First-principles data

* Mg4ZnO4(OH)2 [P-3m1, no. 164]: r2SCAN+rVV10 shifted to the HSE06 gap refractive index n (λ → ∞) 1.70, high-frequency dielectric constant 2.89, real part of the complex refractive index at 589 nm 1.72, Δn(λ → ∞) 0.015, 589 nm birefringence 0.014, constringence 58
* ZnCoP2O7 [P21/c, no. 14]: r2SCAN+U magnitude of e²qQ/h at the Co site 88.6 MHz, highest-frequency Co NQR line 18.3 MHz
* ordered ZrS0.5SeTe0.5 [P3m1, no. 156], in the Ge2SSe2Te lattice: r2SCAN+rVV10 wavenumber of the lowest-lying optical phonon at the Brillouin zone centre (negative if imaginary) 28.06 cm⁻¹
* ScSiTe3 [P-31m, no. 162], Te-site As: r2SCAN+rVV10 with HSE06 band edges number of unpaired electrons in the 0 charge state 1, number of unpaired electrons in the -1 charge state 0.00
* Sr2HfFeO6 [Fm-3m]: r2SCAN wavenumber of the lowest-lying optical phonon at the Brillouin zone centre (negative if imaginary) -27.95 cm⁻¹
* Rh3PdAl4 [P4/mmm]: r2SCAN plasma frequency 4.70 eV, rms band velocity at the Fermi level 6.11 ×10⁵ m/s, resistivity–mean free path product (ρλ) 15.9 ×10⁻¹⁶ Ω m², lowest plasma frequency ω_p 4.30 eV, highest plasma frequency ω_p in any direction 5.41 eV, ρλ along the most favorable axis 13.8 ×10⁻¹⁶ Ω m²
* Cr2ZnC [P63/mmc]: r2SCAN maximum sphere-projected spin moment 1.45 μB, energy of the lowest competing magnetic order relative to the lowest altermagnetic order -41 meV per magnetic atom
* rock-salt neptunium monobismuthide: r2SCAN+rVV10 perceptual lightness L* 68, CIELAB a* (+ red, − green) 1, b* value -1, CIE 1976 a,b chroma 1
* aluminum(III) oxide [Pbcn, no. 60], O-site Cl, 8d site (0.15, 0.39, 0.4), growth conditions most favorable to the defect: r2SCAN with HSE06 band edges (remark: further charges may be stable) formation energy in the +1 charge state with the Fermi level at the valence band maximum -0.68 eV, formation energy in the -1 charge state with the Fermi level at the valence band maximum 14.58 eV
* Ba5Sn3 [I4/mcm]: r2SCAN enthalpy of formation -0.77 eV per atom
* amorphous (SiO2)0.52(SrO)0.4(MgO)0.08: r2SCAN (remark: a learned potential made the glass) static dielectric constant 8.348
* CuBe2GaTe4 [I-42m, no. 121], valence-band holes: HSE06 + SOC maximum S²σ/τ at 300 K 5.2 ×10¹⁰ W/(m K² s), maximum S²σ/τ at 600 K 17 ×10¹⁰ W/(m K² s), maximum S²σ/τ at 900 K 35 ×10¹⁰ W/(m K² s)
* ordered Hf0.5Zr0.5As0.5P0.5 [P-3m1, no. 164]: rev-vdW-DF2 density of electronic states g(E) within roughly 0.2 eV on either side of the Fermi level 0.257 states/eV per atom
* hexagonal perovskite Ba5Ta4O15(0001) grown on orthorhombic Ca2SnO4(010): r2SCAN+rVV10 with HSE06 band edges VBO (Ba5Ta4O15 relative to Ca2SnO4) -0.75 eV, CBO (Ba5Ta4O15 relative to Ca2SnO4) -0.88 eV
* NbVF6 [P-1, no. 2]: r2SCAN+U Pugh's ductility index (B/G) 0.88, longitudinal sound velocity 3.22 km/s, v_t 2.16 km/s, mean sound velocity v_m 2.36 km/s, Debye temp. 289 K, amorphous limit of the lattice thermal conductivity 0.71 W/(m K)
* TaAuAg [P4/nmm, no. 129], (110) facet, 6.0 Å thick: PBEsol calculated band-gap energy 0.00 eV
* PbIn2I2Cl2 [C2/m, no. 12]: HSE06 calculated band-gap energy 1.88 eV
* BaSc4Zn5 [P4/mmm, no. 123]: r2SCAN perceptual lightness L* 76, CIELAB a* (+ red, − green) 1, b* value -1, CIE 1976 a,b chroma 1
* Sr2PtAl [R3m, no. 160]: HSE06 density of electronic states g(E) within roughly 0.2 eV on either side of the Fermi level 0.717 states/eV per atom, mean Fermi speed 4.547 10⁵ m/s
* SrCa5Ag6 [P2/m, no. 10]: r2SCAN electric field gradient V_zz at Sr -0.31 ×10²¹ V/m², EFG asymmetry (Sr) 0.71, magnitude of e²qQ/h at the Sr site 2.30 MHz, highest-frequency Sr NQR line 0.368 MHz
* Ta3W [Immm, no. 71], B at an interstitial site: r2SCAN (remark: sensitive to the k-mesh) binding energy (BE) of one additional B atom -0.26 eV
* LiCu5I6 [P3m1, no. 156]: r2SCAN+rVV10 Cu–I nearest-neighbor distance 2.57 angstrom, Li–I nearest-neighbor distance 2.61 angstrom
* ZrTiO4 [P2/c], (010) surface, ending in 2 O over Zr, from the bulk band edges: HSE06 surface IP 8.97 eV
* SrLaMgTaO6 [Pc, no. 7], O vacancy, Wyckoff site 2a, x = 0.0, y = 0.48, z = 0.79: r2SCAN with HSE06 band edges ε(2+/+) − E_v 3.54 eV, E_c − ε(2+/+) 2.26 eV, ε(+/0) − E_v 4.33 eV, donor ionization energy (+/0) 1.47 eV, acceptor ionization energy (0/-) 5.10 eV, E_c − ε(0/-) 0.70 eV